Q: What does r2SCAN give for ZrCo2Zn in No. 123?
A: The 400–700 nm absorption cross section per volume of a sphere in water in the small-particle limit is 11 μm²/μm³ and the 700–1350 nm absorption cross section per volume of a sphere in water in the small-particle limit is 4.0 μm²/μm³.

Task: estimate the r2SCAN result for CuCoIrS4 in No. 74.
Answer: 400–700 nm absorption cross section per volume of a sphere in water in the small-particle limit 12 μm²/μm³ and 700–1350 nm absorption cross section per volume of a sphere in water in the small-particle limit 5.7 μm²/μm³

Task: estimate the r2SCAN result for Ba2In17 in No. 166.
Answer: 400–700 nm absorption cross section per volume of a sphere in water in the small-particle limit 6.7 μm²/μm³ and 700–1350 nm absorption cross section per volume of a sphere in water in the small-particle limit 1.8 μm²/μm³

Task: estimate the r2SCAN result for CaPd2GeSi in No. 129.
Answer: 400–700 nm absorption cross section per volume of a sphere in water in the small-particle limit 38 μm²/μm³ and 700–1350 nm absorption cross section per volume of a sphere in water in the small-particle limit 3.3 μm²/μm³

Q: What does r2SCAN give for Ti2Al3 in P4/m?
A: The 400–700 nm absorption cross section per volume of a sphere in water in the small-particle limit is 15 μm²/μm³ and the 700–1350 nm absorption cross section per volume of a sphere in water in the small-particle limit is 5.2 μm²/μm³.

Q: What does r2SCAN give for Ca2Pt2In3Sn in No. 8?
A: The 400–700 nm absorption cross section per volume of a sphere in water in the small-particle limit is 17 μm²/μm³ and the 700–1350 nm absorption cross section per volume of a sphere in water in the small-particle limit is 6.3 μm²/μm³.

Task: estimate the r2SCAN result for A15 V3Sb in Pm-3n.
Answer: 400–700 nm absorption cross section per volume of a sphere in water in the small-particle limit 11 μm²/μm³ and 700–1350 nm absorption cross section per volume of a sphere in water in the small-particle limit 3.1 μm²/μm³

Task: estimate the r2SCAN result for Sr5Pt2Zn5 in C2/m.
Answer: 400–700 nm absorption cross section per volume of a sphere in water in the small-particle limit 33 μm²/μm³ and 700–1350 nm absorption cross section per volume of a sphere in water in the small-particle limit 6.7 μm²/μm³

Task: estimate the r2SCAN result for Ca4InO5 in No. 87.
Answer: 400–700 nm absorption cross section per volume of a sphere in water in the small-particle limit 1.1 μm²/μm³ and 700–1350 nm absorption cross section per volume of a sphere in water in the small-particle limit 15 μm²/μm³

Q: What does r2SCAN give for CuAg8Zn2 in No. 12?
A: The 400–700 nm absorption cross section per volume of a sphere in water in the small-particle limit is 33 μm²/μm³ and the 700–1350 nm absorption cross section per volume of a sphere in water in the small-particle limit is 0.59 μm²/μm³.

Q: What does r2SCAN give for Hf4ZnIn2 in No. 65?
A: The 400–700 nm absorption cross section per volume of a sphere in water in the small-particle limit is 11 μm²/μm³ and the 700–1350 nm absorption cross section per volume of a sphere in water in the small-particle limit is 4.6 μm²/μm³.

Q: What does r2SCAN give for Zr3Rh in No. 123?
A: The 400–700 nm absorption cross section per volume of a sphere in water in the small-particle limit is 16 μm²/μm³ and the 700–1350 nm absorption cross section per volume of a sphere in water in the small-particle limit is 4.1 μm²/μm³.